Calculated properties

PBEsol, quasi-harmonic to first order, at constant pressure, with the electrons' part, if any gives rhombohedral Ni6Co6PuB6 (space group R-3m) a heat capacity at constant pressure at 300 K by PBEsol of 405 J/(mol K). PBEsol, quasi-harmonic to first order, at constant pressure, with the electrons' part, if any gives hexagonal Rh3GdB2 (space group P6/mmm) a heat capacity at constant pressure at 300 K by PBEsol of 133.8 J/(mol K). PBEsol, quasi-harmonic to first order, at constant pressure, with the electrons' part, if any predicts that tetragonal BiIn5AuAg2 (space group I-4m2) has a heat capacity at constant pressure at 300 K by PBEsol of 230.4 J/(mol K). PBEsol, quasi-harmonic to first order, at constant pressure gives Zr3O (space group P6322) a heat capacity at constant pressure at 300 K by PBEsol of 91.6 J/(mol K). PBEsol, quasi-harmonic to first order, at constant pressure, with the electrons' part, if any gives cubic BiSn7Pd4 (space group P-43m) a heat capacity at constant pressure at 300 K by PBEsol of 304 J/(mol K). PBEsol, quasi-harmonic to first order, at constant pressure gives HfZr2 (space group P6/mmm) a heat capacity at constant pressure at 300 K by PBEsol of 74.7 J/(mol K). PBEsol, quasi-harmonic to first order, at constant pressure, with the electrons' part, if any predicts that rhombohedral Al2CuZr (space group R-3m) has a heat capacity at constant pressure at 300 K by PBEsol of 92.0 J/(mol K). PBEsol, quasi-harmonic to first order, at constant pressure predicts that tetragonal SnZr2Sb3 (space group P-4m2) has a heat capacity at constant pressure at 300 K by PBEsol of 148.2 J/(mol K). PBEsol, quasi-harmonic to first order, at constant pressure gives tetragonal PaBO4 (space group I4_1/amd) a heat capacity at constant pressure at 300 K by PBEsol of 102.0 J/(mol K). PBEsol, quasi-harmonic to first order, at constant pressure predicts that orthorhombic AlIrHf (space group Pnma) has a heat capacity at constant pressure at 300 K by PBEsol of 71.1 J/(mol K). PBEsol, quasi-harmonic to first order, at constant pressure, with the electrons' part, if any predicts that CsCuS (space group Cmcm) has a heat capacity at constant pressure at 300 K by PBEsol of 72.6 J/(mol K). PBEsol, quasi-harmonic to first order, at constant pressure predicts that KSmO2 (space group R-3m) has a heat capacity at constant pressure at 300 K by PBEsol of 89.6 J/(mol K).